DFT results

With r²SCAN+U, we obtain for CsRbNpF6 in P-31c a nearest neighbours (Np–F) of 2.17 Å, a nearest neighbours (Rb–F) of 2.82 Å and a nearest neighbours (Cs–F) of 3.02 Å. With DFT (r2SCAN), we obtain for NiPd3 in Pm-3m a nearest neighbours (Ni–Pd) of 2.71 Å. With DFT (r2SCAN), we obtain for PtBiSb in P213 a nearest neighbours (Pt–Sb) of 2.69 Å and a nearest neighbours (Pt–Bi) of 2.81 Å. Calculations on MgAgGa6 in Cmmm with DFT (r2SCAN) yield a nearest neighbours (Ga–Ga) of 2.65 Å, a nearest neighbours (Ag–Ga) of 2.70 Å and a nearest neighbours (Mg–Ga) of 2.90 Å. Calculations on KPt2Te3 in R-3m with r²SCAN+rVV10 yield a nearest neighbours (Pt–Te) of 2.62 Å and a nearest neighbours (K–Pt) of 3.30 Å. With DFT (r2SCAN), we obtain for CdZn2S3 in Cc a nearest neighbours (Zn–S) of 2.33 Å and a nearest neighbours (Cd–S) of 2.52 Å. Calculations on La2YSb2 in P4/mbm with r²SCAN+rVV10 yield a nearest neighbours (Y–Sb) of 3.19 Å and a nearest neighbours (La–Sb) of 3.21 Å. Calculations on V2Mo2Al3 in R-3m with DFT (r2SCAN) yield a nearest neighbours (V–Mo) of 2.56 Å and a nearest neighbours (V–Al) of 2.63 Å.